Within an optimally tuned hybrid (PBE-based, with a spin-orbit correction), zincblende zinc(II) selenide (space group No. 216) is found to have a theoretical excess of the least direct gap over the band gap, by the optimally tuned hybrid of 0.00 eV.

chalcopyrite magnesium silicon diphosphide was studied in an optimally tuned hybrid (PBE-based), where its theoretical excess of the least direct gap over the band gap, by the optimally tuned hybrid equals 0.00 eV, its tuned share of exact exchange at short range equals 25.3 % and its spread of the Wannier function that it's tuned on equals 2.96 Å².